DFT results

formula	space group	system	theory	remark	result
orthorhombic lanthanum sulfide	Pnma	N substituting for S, site 4c at 0.15 0.25 0.78	DFT-HSE06	-	ε(1+/2+) − Ev 0.23 eV; Ec − ε(1+/2+) 1.50 eV; ε(1-/1+) − Ev 1.04 eV; Ec − ε(1-/1+) 0.69 eV
cubic ordered Mg0.75Zn0.25Se	P-43m	antisite Se on the Zn sublattice	r2SCAN+rVV10 with HSE06 band edges	-	ε(1+/2+) − Ev 0.39 eV; Ec − ε(1+/2+) 2.86 eV; ε(0/1+) − Ev 0.87 eV; Ec − ε(0/1+) 2.38 eV; ε(1-/0) − Ev 2.21 eV; Ec − ε(1-/0) 1.04 eV
orthorhombic Nb2O2(SO4)3	Pna21	Mo substituting for Nb, site 4a at 0.06 0.12 0	DFT-HSE06	-	ε(0/1+) − Ev 1.88 eV; Ec − ε(0/1+) 2.87 eV; ε(1-/0) − Ev 4.42 eV; Ec − ε(1-/0) 0.33 eV
monoclinic rubidium dihydrogen phosphite	P21/c	Ba substituting for Rb, site 4e at 0.05 0.02 0.23	r2SCAN with HSE06 band edges	-	ε(0/1+) − Ev 5.27 eV; Ec − ε(0/1+) 2.83 eV
tetragonal Cd3BeS4	I-42m	antisite S on the Cd sublattice, site 2a at 0 0 0	r2SCAN with HSE06 band edges	further charges may be stable	ε(1+/3+) − Ev 0.30 eV; Ec − ε(1+/3+) 2.41 eV; ε(0/1+) − Ev 0.68 eV; Ec − ε(0/1+) 2.03 eV; ε(1-/0) − Ev 1.87 eV; Ec − ε(1-/0) 0.83 eV
amorphous Si2N2O	-	Si on O's site, mean over sites	DFT-HSE06	this method failed its lab check in oxides; a learned potential made the glass	ε(1+/2+) − Ev 1.70 eV; Ec − ε(1+/2+) 2.99 eV; ε(0/1+) − Ev 1.88 eV; Ec − ε(0/1+) 2.80 eV; ε(1-/0) − Ev 3.41 eV; Ec − ε(1-/0) 1.27 eV
triclinic ordered Hf0.25Zr0.75O2	P1	Al substituting for Hf	DFT-HSE06	-	ε(1-/1+) − Ev 1.35 eV; Ec − ε(1-/1+) 4.21 eV
WOBr4	I4	N on O's site	DFT-HSE06	further charges may be stable	ε(1-/0) − Ev 0.71 eV; Ec − ε(1-/0) 1.09 eV
monoclinic SrPTe3	P21/c	Se substituting for P	DFT-HSE06	-	ε(1-/1+) − Ev 1.19 eV; Ec − ε(1-/1+) 0.66 eV; ε(3-/1-) − Ev 1.79 eV; Ec − ε(3-/1-) 0.06 eV
AlVO4	C2/m	N on O's site, site 4i at 0.14 0 0.01	r2SCAN with HSE06 band edges	further charges may be stable	ε(2+/3+) − Ev 1.30 eV; Ec − ε(2+/3+) 2.57 eV
orthorhombic ZnSn2O5	Cmcm	O monovacancy, site 8f at 0 0.05 0.11	DD-RSH-CAM	further charges may be stable	ε(1+/2+) − Ev 3.42 eV; Ec − ε(1+/2+) 0.87 eV; ε(0/1+) − Ev 3.45 eV; Ec − ε(0/1+) 0.84 eV
cubic Ge(SeO3)2	Pa-3	Cl substituting for O	r2SCAN with HSE06 band edges	-	ε(0/1+) − Ev 2.86 eV; Ec − ε(0/1+) 2.23 eV; ε(1-/0) − Ev 4.08 eV; Ec − ε(1-/0) 1.01 eV
hexagonal lanthanum oxide	-	pair made of Ge substituting for La and Zr substituting for La	PBE0	the host may rearrange around Ge_La–Zr_La(+3)	ε(2+/3+) − Ev 0.78 eV
2H-molybdenum disulfide	-	N interstitial	DFT-HSE06	-	ε(1-/0) − Ev 0.75 eV; Ec − ε(1-/0) 0.70 eV
HfZrO4	P21	Zn on Zr's site	r2SCAN with HSE06 band edges	further charges may be stable	ε(2-/0) − Ev 1.25 eV; Ec − ε(2-/0) 4.46 eV
Sr2CrN3	P-1	Si on N's site, site 2i at 0.31 0.92 0.49	r2SCAN with HSE06 band edges	-	ε(0/1+) − Ev 0.58 eV; Ec − ε(0/1+) 1.37 eV; ε(1-/0) − Ev 1.23 eV; Ec − ε(1-/0) 0.73 eV
amorphous HfAl2O5	-	Bi on Al's site, mean over sites	DFT-HSE06	this method failed its lab check; a learned potential made the glass	ε(1+/2+) − Ev 1.73 eV; Ec − ε(1+/2+) 4.00 eV; ε(0/1+) − Ev 1.62 eV; Ec − ε(0/1+) 4.11 eV; ε(1-/0) − Ev 4.57 eV; Ec − ε(1-/0) 1.16 eV
glassy Ga2O3	-	Cl substituting for O, mean over sites	DFT-r2SCAN	the same calculation in HSE06 failed its lab check; a learned potential made the glass; only 2 of 6 sites gave a value	ε(0/1+) − Ev 3.11 eV; ε(1-/0) − Ev 2.51 eV
monoclinic LaSbS2Br2	P21/c	Eu substituting for La, site 4e at 0.38 0.62 0.26	r2SCAN+rVV10 with HSE06 band edges	-	ε(1-/0) − Ev 1.20 eV; Ec − ε(1-/0) 1.79 eV
orthorhombic arsenic triselenide	Pnma	antisite Se on the As sublattice, site 4c at 0.37 0.25 0.96	DD-RSH-CAM	The perfect crystal gains by a distortion that a defect or a carrier set off in another calculation, so it is probably unstable at 0 K, and these numbers are for the undistorted form	ε(1-/1+) − Ev 0.75 eV; Ec − ε(1-/1+) 0.46 eV
monoclinic HfAs8O18	C2/c	C substituting for O, site 8f at 0.05 0.46 0.15	r2SCAN with HSE06 band edges	-	ε(2+/4+) − Ev 0.98 eV; Ec − ε(2+/4+) 4.16 eV; ε(1+/2+) − Ev 1.67 eV; Ec − ε(1+/2+) 3.47 eV
cubic ordered In1.5Ga0.5O3	Ia-3	Co substituting for Ga	r2SCAN with HSE06 band edges	-	ε(1+/2+) − Ev 0.38 eV; Ec − ε(1+/2+) 2.37 eV; ε(0/1+) − Ev 1.23 eV; Ec − ε(0/1+) 1.51 eV; ε(1-/0) − Ev 2.56 eV
MgO	Fm-3m	vacancy of Mg next to a vacancy of Mg	PBE0	-	ε(3-/2-) − Ev 2.42 eV
cubic ordered InAs0.75P0.25	P-43m	P monovacancy	DD-RSH-CAM	-	ε(1+/3+) − Ev 0.16 eV; Ec − ε(1+/3+) 0.56 eV; ε(0/1+) − Ev 0.71 eV; Ec − ε(0/1+) 0.00 eV